Computed values

We ran DFT (r2SCAN) on hafnium-site barium paired with hafnium-site magnesium (Ba_Hf–Mg_Hf) in monoclinic hafnia and found that its ΔE relative to the closest pair (lowest found, q = -4, d = 4.54 Å) is 0.20 eV.